crystal, symmetry, functional, remark, result
TiSnMoO₇, #14, r²SCAN+rVV10, -, total magnetization per formula unit 0.00 Bohr magnetons
W3Si4, I4/mmm, revTPSS, -, net magnetic moment 0.00 μB per formula unit
CuMnZr₂F₁₁, #12, PBE+U, another spin order may be lower, magnetic moment 5.00 μB/formula unit
L12 AuNi₃, -, SCAN, another spin order may be lower, magnetic moment 2.27 μB/formula unit
Ag₂CuO₄, #83, DFT (r2SCAN), -, total magnetization per formula unit 0.00 Bohr magnetons
Li₃Ni₂PtO₆, #12, r²SCAN+U, -, total magnetization per formula unit 3.0 Bohr magnetons
AgIn2AsTe2, Cc, r²SCAN+rVV10, -, total spin moment 0.00 μB per formula unit
Fe2OBr3, C2/m, r²SCAN+U+rVV10, -, magnetic moment per formula unit 0.00 μB
Ca₃Mg₇Sn₄, #12, DFT (r2SCAN), -, total magnetic moment per formula unit 0.00 μB
La24Ga7SbO48, Cm, r²SCANh, -, net moment per formula unit 0.00 μB
CoTe2, Pbcn, DFT (r2SCAN), -, total magnetic moment per formula unit 1.00 μB
Co₂PdGe, #225, DFT (PBE), another spin order may be lower, magnetic moment 2.71 μB per formula unit
SmMoO₄, #141, HSE12s, another spin order may be lower, magnetic moment per formula unit 6.0 μB
Fe₆Co₅Ni, #164, hybrid DFT (HSE06), another spin order may be lower, magnetic moment 29.99 μB/formula unit
SrAu₆, #139, DFT (r2SCAN), -, total spin moment 0.00 μB per formula unit
Fe₂Ni₃, #12, DFT (r2SCAN), -, total magnetic moment per formula unit 7.97 μB